First-principles data

According to hybrid DFT (HSE06), In3GaAl4SbAs7 (space group Pm) has a unit cell volume of 409.7 Å³ and a number of formula units Z of 1.
At the DFT (LDA) level, BeCdZnSe3 (space group Imm2) shows a unit cell volume of 258.7 Å³ and a number of atoms in the cell of 12.
At the DFT-PBEsol level, CrPdO2 delafossite shows a unit cell volume (hexagonal axes, 12 atoms) of 129.0 Å³.
At the DFT-PBEsol level, Pt7Ga (space group No. 225) shows a unit cell volume (Z = 4) of 476.4 Å³.
At the PET-OMAD-S (machine-learned potential) level, Hf3GeO8 (space group No. 215) shows a unit cell volume (12 atoms) of 125.9 Å³.
According to r2SCAN+D4, Bi2TeSe2 (space group R-3m) has a unit cell volume (hexagonal axes, 30 atoms) of 938.4 Å³.
According to MACE-MPA-0 (machine-learned potential), Pt5ZnAs (space group P4/mmm) has a unit cell volume of 111.5 Å³, a number of formula units Z of 1 and a volume per atom of 15.93 Å³.
At the DFT (r2SCAN) level, Rh4In3Li2NaF24 (space group No. 148) shows a unit cell volume (hexagonal axes) of 1278 Å³ and a number of formula units Z of 3.
According to DFT (r2SCAN), MgTi4N5 (space group Immm) has a unit cell volume (20 atoms) of 190.4 Å³.
At the DFT (r2SCAN) level, PaBaP2 (space group No. 227) shows a unit cell volume of 1784 Å³, a number of atoms in the cell of 64 and a volume per atom of 27.87 Å³.
According to DFT (r2SCAN), NbLaPb2O6 (space group No. 25) has a unit cell volume (Z = 1) of 175.2 Å³.
According to DFT (r2SCAN), BaFeC2O6 (space group No. 166) has a unit cell volume (hexagonal axes) of 371.4 Å³ and a number of formula units Z of 3.
At the PET-OMat-S (machine-learned potential) level, L12 Pd3Ti (space group No. 221) shows a unit cell volume (Z = 1) of 60.36 Å³.
According to DFT-PBEsol, Cu4NdLa2Mg4 (space group No. 71) has a unit cell volume (22 atoms) of 476.8 Å³.
According to DFT-PBE, TaW2MoN4 (space group P3m1) has a unit cell volume (Z = 1) of 82.94 Å³.
At the vdW-DF3-opt2 level, BaV2O8Se (space group No. 62) shows a unit cell volume of 668.6 Å³ and a number of formula units Z of 4.